DFT results

crystal, symmetry, method, remark, result
Mg-Rh-Ag compound Mg6Rh5Ag, No. 65, r2SCAN, -, elastic tensor component C44 74.0 GPa; elastic tensor component C55 73.9 GPa; elastic tensor component C66 45.7 GPa
Sc3IrC4 (scandium iridium carbide), No. 71, r2SCAN, -, elastic tensor component C11 279 GPa; elastic tensor component C12 139 GPa; elastic tensor component C13 89.6 GPa; elastic tensor component C22 412 GPa; elastic tensor component C23 155 GPa; elastic tensor component C33 405 GPa
3R-CuAlO2, -, r2SCAN, -, elastic tensor component C11 319 GPa; elastic tensor component C12 81.3 GPa; elastic tensor component C13 90.8 GPa; elastic tensor component C33 598 GPa; elastic tensor component C44 42.0 GPa; elastic tensor component C14 2.1 GPa
Mn3Sn(PO4)6, No. 1, r2SCAN+U, -, elastic tensor component C44 67.5 GPa; elastic tensor component C55 68.5 GPa; elastic tensor component C66 56.0 GPa; elastic tensor component C14 6.5 GPa; elastic tensor component C15 -0.7 GPa; elastic tensor component C16 2.4 GPa
full-Heusler Fe2VAl, -, r2SCAN, -, elastic tensor component C11 459 GPa; elastic tensor component C12 129 GPa; elastic tensor component C44 163 GPa
Sr2Ti6O11N2, No. 8, r2SCAN, -, elastic tensor component C11 173 GPa; elastic tensor component C12 114 GPa; elastic tensor component C13 80.5 GPa; elastic tensor component C22 322 GPa; elastic tensor component C23 94.3 GPa; elastic tensor component C33 267 GPa
La2Zn2Si, C2/m, r2SCAN, -, elastic tensor component C46 -2.0 GPa
C10H24Mn2O14, No. 2, r2SCAN+rVV10, -, elastic tensor component C44 7.9 GPa; elastic tensor component C55 13.2 GPa; elastic tensor component C66 14.0 GPa; elastic tensor component C14 4.0 GPa; elastic tensor component C15 -14.6 GPa; elastic tensor component C16 -3.9 GPa
iota-phase Ce7O12, -, r2SCAN+U, -, elastic tensor component C11 228 GPa; elastic tensor component C12 118 GPa; elastic tensor component C13 98.7 GPa; elastic tensor component C33 231 GPa; elastic tensor component C44 60.2 GPa; elastic tensor component C14 -4.5 GPa
AgCo2F12 (silver cobalt fluoride), No. 2, r2SCAN+U+rVV10, -, elastic tensor component C24 4.0 GPa; elastic tensor component C25 0.2 GPa; elastic tensor component C26 -0.2 GPa; elastic tensor component C34 -2.3 GPa; elastic tensor component C35 3.9 GPa; elastic tensor component C36 -3.8 GPa
Tl2PbZrS4 (thallium lead zirconium sulfide), No. 15, r2SCAN+rVV10, -, elastic tensor component C11 81.6 GPa; elastic tensor component C12 25.6 GPa; elastic tensor component C13 35.4 GPa; elastic tensor component C22 90.5 GPa; elastic tensor component C23 37.6 GPa; elastic tensor component C33 70.8 GPa
BaAg6Sb2 (barium silver antimonide), No. 123, r2SCAN, -, elastic tensor component C11 102 GPa; elastic tensor component C12 12.3 GPa; elastic tensor component C13 46.6 GPa; elastic tensor component C33 80.8 GPa; elastic tensor component C44 17.8 GPa; elastic tensor component C66 5.5 GPa
Y-Ni-Ga compound Y2Ni2Ga, No. 71, r2SCAN, -, elastic tensor component C44 20.4 GPa; elastic tensor component C55 34.8 GPa; elastic tensor component C66 58.1 GPa
Sr3InP (strontium indium phosphide), No. 12, r2SCAN+rVV10, -, elastic tensor component C11 39.6 GPa; elastic tensor component C12 14.4 GPa; elastic tensor component C13 19.6 GPa; elastic tensor component C22 70.4 GPa; elastic tensor component C23 11.2 GPa; elastic tensor component C33 41.6 GPa
Hf-Rh-Pd compound HfRhPd2, No. 123, r2SCAN, -, elastic tensor component C11 302 GPa; elastic tensor component C12 175 GPa; elastic tensor component C13 155 GPa; elastic tensor component C33 306 GPa; elastic tensor component C44 116 GPa; elastic tensor component C66 122 GPa
Li2ReCl6 (lithium rhenium chloride), No. 148, r2SCAN+rVV10, -, elastic tensor component C11 52.8 GPa; elastic tensor component C12 13.3 GPa; elastic tensor component C13 6.4 GPa; elastic tensor component C33 25.1 GPa; elastic tensor component C44 6.1 GPa; elastic tensor component C14 0.0 GPa
BaMgAg2Au4, R-3m, r2SCAN, elastically unstable, elastic tensor component C11 104 GPa; elastic tensor component C12 65.2 GPa; elastic tensor component C13 43.4 GPa; elastic tensor component C33 79.1 GPa; elastic tensor component C44 7.8 GPa; elastic tensor component C14 -15.5 GPa
SrAg2MgF6 (strontium silver magnesium fluoride), No. 14, r2SCAN, -, elastic tensor component C11 98.7 GPa; elastic tensor component C12 70.3 GPa; elastic tensor component C13 52.5 GPa; elastic tensor component C22 114 GPa; elastic tensor component C23 53.3 GPa; elastic tensor component C33 108 GPa
Sr2InMoO6 (strontium indium molybdenum oxide), No. 14, r2SCAN+U, -, elastic tensor component C44 73.0 GPa; elastic tensor component C55 75.6 GPa; elastic tensor component C66 78.1 GPa; elastic tensor component C15 -2.6 GPa; elastic tensor component C25 3.9 GPa; elastic tensor component C35 1.0 GPa
Ag-Sn compound Ag2Sn, No. 139, r2SCAN, elastically unstable, elastic tensor component C11 78.4 GPa; elastic tensor component C12 81.6 GPa; elastic tensor component C13 69.6 GPa; elastic tensor component C33 136 GPa; elastic tensor component C44 33.8 GPa; elastic tensor component C66 20.7 GPa
Ca4ZnO5 (calcium zinc oxide), No. 79, r2SCAN, -, elastic tensor component C11 217 GPa; elastic tensor component C12 92.0 GPa; elastic tensor component C13 62.8 GPa; elastic tensor component C33 188 GPa; elastic tensor component C44 73.5 GPa; elastic tensor component C66 69.1 GPa
ordered ZrSb0.5As0.5, No. 194, r2SCAN, -, elastic tensor component C11 166 GPa; elastic tensor component C12 75.8 GPa; elastic tensor component C13 88.5 GPa; elastic tensor component C33 186 GPa; elastic tensor component C44 107 GPa
SmTaO4 (samarium tantalum oxide), No. 13, r2SCAN, -, elastic tensor component C44 70.7 GPa; elastic tensor component C55 74.7 GPa; elastic tensor component C66 74.1 GPa; elastic tensor component C15 19.2 GPa; elastic tensor component C25 -10.0 GPa; elastic tensor component C35 10.8 GPa
AgSn4(PO4)6, No. 2, r2SCAN, -, elastic tensor component C44 58.0 GPa; elastic tensor component C55 27.2 GPa; elastic tensor component C66 46.7 GPa; elastic tensor component C14 18.6 GPa; elastic tensor component C15 -4.2 GPa; elastic tensor component C16 -1.9 GPa